Computed values

Within PET-MAD-S 1.6 (machine-learned potential), tetragonal Pb4SnSSe4 (I4/m, no. 87) is found to have a unit cell volume (20 atoms) of 572.6 Å³ and a volume per atom of 28.63 Å³.
Within GGA-PBE, orthorhombic VBO3 (Pnma, no. 62) is found to have a unit cell volume (20 atoms) of 188.0 Å³.
Within r2SCAN meta-GGA, monoclinic RuPSe (P2_1/c, no. 14) is found to have a unit cell volume (12 atoms) of 196.9 Å³.
tetragonal NaBeAs (P4/nmm, no. 129) was studied in r2SCAN meta-GGA, where its unit cell volume equals 103.3 Å³ and its number of atoms in the cell equals 6.
cubic TiRhCoGa (F-43m, no. 216) was studied in PET-OMat-S (machine-learned potential), where its unit cell volume (Z = 4) equals 216.6 Å³.
Within PET-MAD-S 1.6 (machine-learned potential), rhombohedral CSi3 (R3m, no. 160) is found to have a unit cell volume (hexagonal axes) of 350.7 Å³ and a number of formula units Z of 6.
rhombohedral Sc3YBN5 (R3m, no. 160) was studied in r2SCAN meta-GGA, where its unit cell volume (hexagonal axes) equals 324.7 Å³ and its number of formula units Z equals 3.
Within r2SCAN meta-GGA, orthorhombic B5Al3PSb7 (Pmm2, no. 25) is found to have a unit cell volume (16 atoms) of 338.9 Å³.
eta carbide (Fe2C) was studied in r2SCAN+rVV10, where its unit cell volume equals 56.34 Å³ and its number of atoms in the cell equals 6.
Within r2SCAN+U, monoclinic Li3MnTeO6 (C2, no. 5) is found to have a unit cell volume (Z = 2) of 225.5 Å³.
monoclinic TiNb10 (C2/m, no. 12) was studied in GGA-PBEsol, where its unit cell volume equals 383.1 Å³, its number of atoms in the cell equals 22 and its volume per atom equals 17.41 Å³.
cubic Sc2IrHg (Fm-3m, no. 225) was studied in GGA-PBE, where its unit cell volume (16 atoms) equals 305.6 Å³.
Within HSE06 hybrid DFT, trigonal MoW2Ru9 (P-3m1, no. 164) is found to have a unit cell volume of 165.7 Å³ and a number of formula units Z of 1.
Within revPBE+D3, hexagonal GeSiC2 (P6_3mc, no. 186) is found to have a unit cell volume of 90.70 Å³ and a number of formula units Z of 2.
Within HSE06 hybrid DFT, orthorhombic TaO2I (Cmcm, no. 63) is found to have a unit cell volume (Z = 4) of 327.7 Å³.
beta-NiH was studied in r2SCAN meta-GGA, where its unit cell volume equals 49.89 Å³, its number of atoms in the cell equals 8 and its volume per atom equals 6.236 Å³.